First-principles data

monoclinic Y$_{2}$W$_{4}$Zn$_{3}$C$_{3}$ (C2/c); r²SCAN; energy above the hull (EAH): 58 meV atom⁻¹; cohesive energy (E$_{coh}$): 5.87 eV per atom; total DOS at the Fermi energy: 0.46 per eV per atom; unrenormalized Sommerfeld coefficient γ$_{0}$: 13.0 mJ/(mol K²); crystallographic density D$_{x}$: 10.83 g/cc; DFT+SOC formation energy: -0.242 eV per atom
tetragonal La$_{3}$LuCu$_{2}$O$_{8}$ (P4mm); r²SCAN; energy above the hull (EAH): 35 meV atom⁻¹; cohesive energy (E$_{coh}$): 6.20 eV per atom; total DOS at the Fermi energy: 0.02 per eV per atom; unrenormalized Sommerfeld coefficient γ$_{0}$: 0.8 mJ/(mol K²); crystallographic density D$_{x}$: 7.35 g/cc
hexagonal Nb$_{4}$ZnC$_{2}$As (P$\bar{6}$m2); r²SCAN; energy above the hull (EAH): 60 meV atom⁻¹; cohesive energy (E$_{coh}$): 6.24 eV per atom; total DOS at the Fermi energy: 0.33 per eV per atom; unrenormalized Sommerfeld coefficient γ$_{0}$: 6.32 mJ/(mol K²); crystallographic density D$_{x}$: 7.70 g/cc
monoclinic BaThTe$_{4}$ (C2/m); r2SCAN+rVV10; energy above the hull (EAH): 9 meV atom⁻¹; cohesive energy (E$_{coh}$): 4.58 eV per atom; total DOS at the Fermi energy: 0.09 per eV per atom; unrenormalized Sommerfeld coefficient γ$_{0}$: 1.20 mJ/(mol K²); crystallographic density D$_{x}$: 6.89 g/cc; DFT+SOC formation energy: -1.474 eV per atom
rhombohedral ordered Hf$_{1.5}$Zr$_{0.5}$C (R$\bar{3}$m); r²SCAN; energy above the hull (EAH): 44 meV atom⁻¹; cohesive energy (E$_{coh}$): 7.40 eV per atom; total DOS at the Fermi energy: 0.57 per eV per atom; unrenormalized Sommerfeld coefficient γ$_{0}$: 3.99 mJ/(mol K²); crystallographic density D$_{x}$: 10.87 g/cc; DFT+SOC formation energy: -0.733 eV per atom
trigonal BaYAu$_{2}$Sb$_{2}$ (P$\bar{3}$m1); r2SCAN+rVV10; energy above the hull (EAH): 65 meV atom⁻¹; cohesive energy (E$_{coh}$): 4.26 eV per atom; total DOS at the Fermi energy: 0.48 per eV per atom; unrenormalized Sommerfeld coefficient γ$_{0}$: 6.84 mJ/(mol K²); crystallographic density D$_{x}$: 8.77 g/cc; DFT+SOC formation energy: -0.977 eV per atom
Zn2InSb2 (P-3m1); r2SCAN+rVV10; energy above the hull (EAH): 68 meV atom⁻¹; cohesive energy (E$_{coh}$): 2.36 eV per atom; total DOS at the Fermi energy: 0.32 per eV per atom; unrenormalized Sommerfeld coefficient γ$_{0}$: 3.80 mJ/(mol K²); crystallographic density D$_{x}$: 6.63 g/cc; DFT+SOC formation energy: -0.035 eV per atom
rhombohedral ordered Y$_{2}$Mg$_{0.5}$Zn$_{0.5}$Al (R$\bar{3}$m); r²SCAN; energy above the hull (EAH): 0.0 meV atom⁻¹; cohesive energy (E$_{coh}$): 3.74 eV per atom; total DOS at the Fermi energy: 0.57 per eV per atom; unrenormalized Sommerfeld coefficient γ$_{0}$: 5.32 mJ/(mol K²); crystallographic density D$_{x}$: 4.31 g/cc
orthorhombic ScTi$_{2}$In (Cmcm); r²SCAN; energy above the hull (EAH): 33 meV atom⁻¹; cohesive energy (E$_{coh}$): 4.19 eV per atom; total DOS at the Fermi energy: 0.48 per eV per atom; unrenormalized Sommerfeld coefficient γ$_{0}$: 4.56 mJ/(mol K²); crystallographic density D$_{x}$: 5.24 g/cc
hexagonal Ba$_{2}$Pd (P6$_{3}$mc); r2SCAN+rVV10; energy above the hull (EAH): 0.0 meV atom⁻¹; cohesive energy (E$_{coh}$): 3.38 eV per atom; total DOS at the Fermi energy: 0.43 per eV per atom; unrenormalized Sommerfeld coefficient γ$_{0}$: 3.06 mJ/(mol K²); crystallographic density D$_{x}$: 4.70 g/cc
orthorhombic Fe$_{6}$CoIr$_{5}$ (Immm); r²SCAN; energy above the hull (EAH): 48 meV atom⁻¹; cohesive energy (E$_{coh}$): 5.85 eV per atom; total DOS at the Fermi energy: 0.78 per eV per atom; unrenormalized Sommerfeld coefficient γ$_{0}$: 22.1 mJ/(mol K²); crystallographic density D$_{x}$: 14.1 g/cc; DFT+SOC formation energy: -0.149 eV per atom
monoclinic Co$_{2}$MnSe$_{4}$ (C2/m); r²SCAN; energy above the hull (EAH): 46 meV atom⁻¹; cohesive energy (E$_{coh}$): 3.72 eV per atom; total DOS at the Fermi energy: 0.17 per eV per atom; unrenormalized Sommerfeld coefficient γ$_{0}$: 2.87 mJ/(mol K²); crystallographic density D$_{x}$: 6.39 g/cc
orthorhombic EuYNi$_{2}$Ge$_{4}$ (Amm2); r²SCAN; energy above the hull (EAH): 0.0 meV atom⁻¹; cohesive energy (E$_{coh}$): 4.59 eV per atom; total DOS at the Fermi energy: 0.53 per eV per atom; unrenormalized Sommerfeld coefficient γ$_{0}$: 9.92 mJ/(mol K²); crystallographic density D$_{x}$: 7.42 g/cc
tetragonal La$_{3}$O$_{4}$Te (P4/mmm); r²SCAN; energy above the hull (EAH): 102 meV atom⁻¹; cohesive energy (E$_{coh}$): 6.43 eV per atom; total DOS at the Fermi energy: 0.33 per eV per atom; unrenormalized Sommerfeld coefficient γ$_{0}$: 6.16 mJ/(mol K²); crystallographic density D$_{x}$: 5.97 g/cc; DFT+SOC formation energy: -3.257 eV per atom
tetragonal FeGa$_{4}$Al (I4/mcm); r²SCAN; energy above the hull (EAH): 49 meV atom⁻¹; cohesive energy (E$_{coh}$): 3.32 eV per atom; total DOS at the Fermi energy: 0.33 per eV per atom; unrenormalized Sommerfeld coefficient γ$_{0}$: 4.68 mJ/(mol K²); crystallographic density D$_{x}$: 6.34 g/cc
tetragonal Sr$_{2}$MgAg$_{3}$Al$_{4}$ (P$\bar{4}$m2); r²SCAN; energy above the hull (EAH): 67 meV atom⁻¹; cohesive energy (E$_{coh}$): 3.04 eV per atom; total DOS at the Fermi energy: 0.51 per eV per atom; unrenormalized Sommerfeld coefficient γ$_{0}$: 12.1 mJ/(mol K²); crystallographic density D$_{x}$: 4.63 g/cc
tetragonal La$_{2}$Cu$_{4}$Zn$_{3}$Al (P$\bar{4}$m2); r²SCAN; energy above the hull (EAH): 53 meV atom⁻¹; cohesive energy (E$_{coh}$): 3.42 eV per atom; total DOS at the Fermi energy: 0.62 per eV per atom; unrenormalized Sommerfeld coefficient γ$_{0}$: 14.6 mJ/(mol K²); crystallographic density D$_{x}$: 6.87 g/cc
rhombohedral Pd$_{3}$PtAl$_{3}$Si (R3); r²SCAN; energy above the hull (EAH): 18 meV atom⁻¹; cohesive energy (E$_{coh}$): 5.05 eV per atom; total DOS at the Fermi energy: 0.22 per eV per atom; unrenormalized Sommerfeld coefficient γ$_{0}$: 4.08 mJ/(mol K²); crystallographic density D$_{x}$: 9.07 g/cc; DFT+SOC formation energy: -0.858 eV per atom
trigonal Pt$_{2}$AuSn$_{6}$ (P$\bar{3}$1m); r²SCAN; energy above the hull (EAH): 61 meV atom⁻¹; cohesive energy (E$_{coh}$): 4.08 eV per atom; total DOS at the Fermi energy: 0.43 per eV per atom; unrenormalized Sommerfeld coefficient γ$_{0}$: 9.00 mJ/(mol K²); crystallographic density D$_{x}$: 9.59 g/cc; DFT+SOC formation energy: -0.258 eV per atom
hexagonal LaPd$_{6}$Ga$_{4}$ (P$\bar{6}$m2); r²SCAN; energy above the hull (EAH): 0.0 meV atom⁻¹; cohesive energy (E$_{coh}$): 4.42 eV per atom; total DOS at the Fermi energy: 0.45 per eV per atom; unrenormalized Sommerfeld coefficient γ$_{0}$: 11.8 mJ/(mol K²); crystallographic density D$_{x}$: 9.56 g/cc
Fe6Zn2Al (C2/m); r²SCAN; energy above the hull (EAH): 99 meV atom⁻¹; cohesive energy (E$_{coh}$): 3.84 eV per atom; total DOS at the Fermi energy: 0.52 per eV per atom; unrenormalized Sommerfeld coefficient γ$_{0}$: 11.07 mJ/(mol K²); crystallographic density D$_{x}$: 7.35 g/cc
orthorhombic Ba$_{2}$YGeS$_{5}$ (Cmc2$_{1}$); r2SCAN+rVV10; energy above the hull (EAH): 71 meV atom⁻¹; cohesive energy (E$_{coh}$): 5.06 eV per atom; total DOS at the Fermi energy: 0.04 per eV per atom; unrenormalized Sommerfeld coefficient γ$_{0}$: 0.81 mJ/(mol K²); crystallographic density D$_{x}$: 4.18 g/cc
rhombohedral Ba$_{2}$MnIr$_{3}$O$_{12}$ (R$\bar{3}$m); r²SCAN; energy above the hull (EAH): 53 meV atom⁻¹; cohesive energy (E$_{coh}$): 5.05 eV per atom; total DOS at the Fermi energy: 0.29 per eV per atom; unrenormalized Sommerfeld coefficient γ$_{0}$: 12.2 mJ/(mol K²); crystallographic density D$_{x}$: 7.51 g/cc; DFT+SOC formation energy: -1.576 eV per atom
hexagonal BaPtCu (P$\bar{6}$m2); r²SCAN; energy above the hull (EAH): 82 meV atom⁻¹; cohesive energy (E$_{coh}$): 4.38 eV per atom; total DOS at the Fermi energy: 0.35 per eV per atom; unrenormalized Sommerfeld coefficient γ$_{0}$: 2.49 mJ/(mol K²); crystallographic density D$_{x}$: 8.88 g/cc; DFT+SOC formation energy: -0.478 eV per atom